Simulation summary

Ti2SeS (space group P-3m1) (4 + 4 superlattice) was studied in PET-OMat-S (machine-learned potential), where its mean atomic volume equals 16.0 Å³/atom.
Within r2SCAN+rVV10, CClFY2 (space group P3m1, #156) is found to have an in-plane electron effective mass m*_ab of 0.53 m_e and an electron effective mass along c of 1.7 m_e.